Computed values

Q: What does r2SCAN give for MgZrAu (space group P-62m, No. 189)?
A: The volume of the conventional unit cell is 178.6 Å³, the number of formula units Z is 3 and the volume per atom is 19.84 Å³.

Q: What does LDA give for C18F12 (space group C2/c)?
A: The volume of the conventional unit cell is 1324 Å³, the number of formula units Z is 4 and the volume per atom is 11.03 Å³.

Q: What does r2SCAN give for MoO3 (space group R3, No. 146)?
A: The volume of the conventional unit cell (hexagonal axes, Z = 24) is 1296 Å³.

Q: What does r2SCAN give for Cr2SeS (space group C2)?
A: The volume of the conventional unit cell is 144.8 Å³, the number of formula units Z is 2 and the volume per atom is 18.10 Å³.